## PtNi2Ge in P4/mmm, no. 123
r²SCAN results
Vzz at the Ni nucleus: -4.09 ×10²¹ V/m²
η of the EFG at Ni: 0.29
magnitude of the Ni quadrupole coupling constant: 16.0 MHz
highest Ni NQR frequency: 8.11 MHz